First-principles data

Compound	Space group	Case	Theory	Result	measured
orthorhombic GeS (germanium monosulfide)	Cmcm, no. 63	-	an independent-particle absorption spectrum (r2SCAN+D4, shifted to HSE06's gap)	calculated height of the onset of absorption above the band gap 0.26 eV; birefringence at 589 nm 0.180; refractive index at 589 nm 2.59	GeS (Pnma): refractive index = 3.267 (at 589 nm)
rhombohedral InSbTe3	R3m, no. 160	gap: own, wavelength: 589, thickness: 500	r²SCAN	calculated height of the onset of absorption above the band gap 0.73 eV; calculated Kane energy of the transition across the least direct gap 1.18 eV; refractive index at 589 nm 4.47; birefringence at 589 nm 0.279	-
Mg2HgZnS4	I-42m	-	an independent-particle absorption spectrum (r2SCAN+rVV10, shifted to HSE06's gap)	calculated height of the onset of absorption above the band gap 0.03 eV; birefringence at 589 nm 0.059; refractive index at 589 nm 2.36	-